{"formula": "zinc blende gallium mononitride", "sg": "F-43m", "xc": "a model fitted to full electron-phonon transport (PBEsol, on bands fitted to HSE06's)", "maximum n-type power factor (direction-averaged, from a model fitted to full matrix elements) [μW/(cm K²)]": 25}
{"formula": "ZnAl2SnAs4", "sg": "I-42m", "case": "carriers: electrons", "xc": "a model fitted to full electron-phonon transport (PBEsol, on bands fitted to HSE06's, with spin-orbit coupling)", "maximum n-type power factor (direction-averaged, from a model fitted to full matrix elements) [μW/(cm K²)]": 37}